Simulation summary

r2SCAN gives Zr3Ni4Sn3 (I-4m2) a unit cell volume of 352.4 Å³ and a number of atoms in the cell of 20. r2SCAN predicts that orthorhombic Mg₃NP (Pnma) has a unit cell volume of 288.2 Å³ and a number of formula units Z of 4.